First-principles data

Formula; Symmetry; System; Theory; Remark; Result
Hf2TlC; P63/mmc; -; r2SCAN with spin–orbit coupling; The undoped crystal's own electrons and holes change the coefficient by 10 μV/K or more up to 10²¹ per cm³ at 300 K, up to 10²¹ at 600 K and up to 10²¹ at 900 K, and the second set's often at heavier doping and lower temperature too. Those values hang on the overlap, and on giving electrons and holes the same relaxation time. r2SCAN can close a real gap. HSE06 gives these bands no gap; "undoped Seebeck coefficient (a, 300 K) 7 μV/K; undoped Seebeck coefficient (a, 600 K) 13 μV/K; undoped Seebeck coefficient (a, 900 K) 18 μV/K; undoped Seebeck coefficient (c, 300 K) 12 μV/K; undoped Seebeck coefficient (c, 900 K) -17 μV/K"
Ba2Ca3Si4; No. 12; -; r2SCAN; -; "mean Bader charge (Ba) 1.15 e; mean Bader charge (Ca) 1.28 e; mean Bader charge (Si) -1.53 e"
Al3B2Sb5; No. 119; biaxially strained by -3% in the (001) plane; HSE06; -; "computed smallest direct gap 0.802 eV; energy relative to the unstrained cell 17.89 meV/atom; mean in-plane stress, positive in tension -4.115 GPa"
MgCuAl2; No. 63; -; r2SCAN; -; "quadrupole coupling size (Cu) 4.74 MHz; highest NQR line (Cu) 2.46 MHz; field gradient Vzz (Al) 0.85 ×10²¹ V/m²; field gradient's asymmetry (Al) 0.96; quadrupole coupling size (Al) 3.02 MHz; highest NQR line (Al) 0.805 MHz"
MgPt4Zn3; I4/mmm; +2.4% biaxial strain in the (100) plane, other dimensions held; SOGGA; -; "density of states within about 0.2 eV of the Fermi level 0.239 states/eV per atom; energy relative to the unstrained cell 18.92 meV/atom; mean in-plane stress, positive in tension 8.588 GPa"
CaAu3Ga4; P4/mmm; -; r2SCAN; -; "interband ε2 (0.5 eV) 49; interband ε2 (0.75 eV) 53; interband ε2 (1 eV) 41; interband ε2 (1.25 eV) 31; interband ε2 (1.5 eV) 22; interband ε2 (2 eV) 14"
Zn8PdSc15O32; No. 12; -; HSE06; -; computed band gap 2.42 eV
Li4InAsO6; C2; Cr on Li's site, site 2a at 0 0.67 0, in the growth that favours it most; r2SCAN with HSE06 band edges; -; formation energy with Fermi level in mid gap 0.66 eV
NbRh2Pd; No. 123; -; r2SCAN; -; formation energy -0.49 eV/atom
Ni9Ga2S2; I-4m2; -; r2SCAN; -; "states at the Fermi level per eV per atom of its element (Ni 3d) 0.70; states at the Fermi level per eV per atom of its element (Ga 4s) 0.084; states at the Fermi level per eV per atom of its element (Ga 4p) 0.087; states at the Fermi level per eV per atom of its element (S 3p) 0.39"
MgSr2Al7; No. 115; -; PBEsol; without LO-TO splitting; highest zone-center phonon frequency 370 cm-1
TaMo3Se6Te2; No. 8; -; r2SCAN+D3(BJ); -; formation energy -0.65 eV/atom